At the the single-layer tool (HSE06, on r2SCAN+rVV10's structure) level, Pb2InTe2I (space group Cmcm, #63) (orbitals: I In Pb Te) shows a HSE06 band gap of the free-standing monolayer of 1.24 eV.